First-principles data

Calculations on MgRuPdSn (F-43m, No. 216) with r²SCAN (remark: metallic, and in good metals electrons carry most of the heat) yield a B/G of 2.62, a P-wave velocity VP of 5.03 km s⁻¹, a vt of 2.53 km s⁻¹, an average speed of sound of 2.83 km s⁻¹, a ΘD of 335 K and a minimum lattice thermal conductivity of 0.89 W/mK.